Fm-3m CaF2(110) on Cmc21 Bi2GeO5(100); r2SCAN+rVV10; work of separation 0.620 J/m²; shortest distance across 2.35 Å; interface dipole -1.88 eV
AgCu<sub>2</sub>TaS<sub>4</sub> in P-42m; r²SCAN (remark: without LO-TO splitting); highest zone-center phonon 414 cm-1
CaMn2Al10 in Cmcm; r²SCAN; volume 16 Å³/atom
ScZrRhZn in F-43m; r²SCAN; electrons per atom (filled shells, Sc 3d) 1.9; band centre from the Fermi level (filled shells, Sc 3d) -2.24 eV; electrons per atom (filled shells, Zr 4d) 3.3; band centre from the Fermi level (filled shells, Zr 4d) -2.21 eV; electrons per atom (filled shells, Rh 4d) 8.3; band centre from the Fermi level (filled shells, Rh 4d) -2.96 eV
K3IrO5 in P3121; HSE; calculated band gap 2.2 eV
Co<sub>4</sub>NiCu<sub>3</sub> in R-3m, P = 7.5 GPa; r²SCAN; magnetic moment 0.9 μB/atom
ZrMn<sub>2</sub>GeC in Cmcm; r²SCAN; magnetic moment 0.0 μB/atom
hexagonal La(OH)<sub>3</sub>, p-type conduction; r2SCAN + SOC; Seebeck coefficient at 300 K (doping 1e+18 per cm³) 534 μV/K; Seebeck coefficient at 300 K (doping 1e+19 per cm³) 337 μV/K; Seebeck coefficient at 300 K (doping 1e+20 per cm³) 156 μV/K; Seebeck coefficient at 300 K (doping 1e+21 per cm³) 54 μV/K